Q: What does r2SCAN give for Tl2Pb2O3 (space group I213)?
A: The unit cell volume is 792.4 Å³ and the number of formula units Z is 4.

Q: What does r2SCAN give for tetragonal K2AuPuO6 (space group I4/mmm)?
A: The volume of the unit cell is 309.6 Å³ and the number of formula units Z is 2.

Q: What does r2SCAN+rVV10 give for orthorhombic Pb2BiBrCl6 (space group Immm)?
A: The conventional cell volume (20 atoms) is 521.4 Å³.

Task: estimate the PBE result for CuPt-ordered GaAs0.5Sb0.5 (space group R3m).
Answer: conventional cell volume (hexagonal axes) 322.3 Å³ and number of atoms in the cell 12

Q: What does optB88-vdW give for orthorhombic Rb2GeClIBr2 (space group Immm)?
A: The unit cell volume (Z = 2) is 530.1 Å³ and the volume per atom is 37.86 Å³.

Task: estimate the PET-OMAD-S (machine-learned potential) result for tetragonal TiSnSe (space group P4/nmm).
Answer: volume of the unit cell 118.2 Å³ and number of formula units Z 2

Q: What does r2SCAN give for monoclinic NaCr5S8 (space group P2/m)?
A: The unit cell volume (Z = 1) is 258.4 Å³.

Q: What does PBEsol give for orthorhombic PtSn4 (space group Ccce)?
A: The unit-cell volume is 469.7 Å³ and the number of formula units Z is 4.

Q: What does r2SCAN give for Na4LiF5 (space group I4/mmm)?
A: The unit-cell volume (20 atoms) is 228.6 Å³.

Task: estimate the r2SCAN result for BaZnPF (space group P4/nmm).
Answer: cell volume 162.9 Å³ and number of atoms in the cell 8

Q: What does PBE+D3(BJ) give for AuAlNBr (space group R3m)?
A: The unit cell volume (hexagonal axes, Z = 3) is 239.7 Å³ and the volume per atom is 19.98 Å³.

Task: estimate the MACE-MPA-0 (machine-learned potential) result for hexagonal lanthanum oxide (La2O3) (space group P6/mmm).
Answer: volume of the unit cell (5 atoms) 114.5 Å³